First-principles data

[WC] AuAsTe₄ (space group C2/m), uniaxially strained by -0.75% along [100]: average volume per atom = 27 Å³ per atom
[r2SCAN+U+rVV10] K₂NaVBr₆ (space group Fm3̄m): average volume per atom = 30 Å³ per atom